Simulation summary

| formula | symmetry | method | remark | excess enthalpy over a mechanical mixture of Pnma ZrTe and Pnma ZrS [meV per atom] |
|---|---|---|---|---|
| Zr₂TeS | Pmc2₁, #26 | LDA | doubtful: the cell and its end members may not have kept one structure | 167.8 |